Computed values

Calculations on SnGa2Co6Mn3 (P-3m1) with RPBE (remark: another spin order may be lower) yield a magnetic moment of 13.27 μB/formula unit.
Calculations on Ga3AlP4 (I-42m) with r²SCAN yield a magnetic moment of 0.00 μB/formula unit.
With r²SCAN, we obtain for BeCu2O3 (P-4m2) a magnetic moment of 0.00 μB/formula unit.
With r²SCAN, we obtain for SnY6S4 (Cmcm) a magnetic moment of 0.00 μB/formula unit.
Calculations on Ni5CoFe2 (P4/mmm) with PW91 (remark: another spin order may be lower) yield a magnetic moment of 10.57 μB/formula unit.
Calculations on C10H24CoN2O16S2 (P-1) with r2SCAN+U+rVV10 yield a magnetic moment of 3.00 μB/formula unit.
Calculations on PtSn3O3(O2) (Pc) with r2SCAN+rVV10 yield a magnetic moment of 0.00 μB/formula unit.
Calculations on GaCo4Fe3 (P4/mmm) with GGA-PBEsol yield a magnetic moment of 14.10 μB/formula unit.